First-principles data

Crystal & Symmetry & Case & Functional & Surface energy γ [J/m²] \\
\hline
(100)-oriented pyrite-type MgTe$_2$ surface & - & terminated by Te over Mg & r2SCAN+rVV10 & 0.42 \\
(102)-oriented Tl$_3$S$_2$ surface & #6 & - & r2SCAN+rVV10 & 0.37 \\